According to DFT-r2SCAN, IrMgNi₂ (space group Cmmm) has an interband contribution to ε2 at 0.5 eV of 105, an interband contribution to ε2 at 0.75 eV of 54, an interband contribution to ε2 at 1 eV of 36, an interband contribution to ε2 at 1.25 eV of 33, an interband contribution to ε2 at 1.5 eV of 24 and an interband contribution to ε2 at 2 eV of 18.